Compound  Theory  Result
zinc-blende AlSb(100)/post-perovskite CaPtO<sub>3</sub>(011) stack  r2SCAN+rVV10  ideal work of separation 2.27 J/m2; minimum atom–atom distance between film and substrate 1.78 angstrom; interfacial dipole shift -0.454 eV
bcc Li(100)/fcc Pt(111) stack, fit 3  r2SCAN+rVV10  ideal work of separation 3.54 J/m2; minimum atom–atom distance between film and substrate 2.50 angstrom; work function of the film minus that of the substrate -2.78 eV